DFT results

| Crystal | Symmetry | Method | Cell volume [Å³] | Number of atoms in the cell |
|---|---|---|---|---|
| IrNiSi$_2$ | Pmn2$_1$, #31 | MACE-MPA-0 (machine-learned potential) | 107.6 | 8 |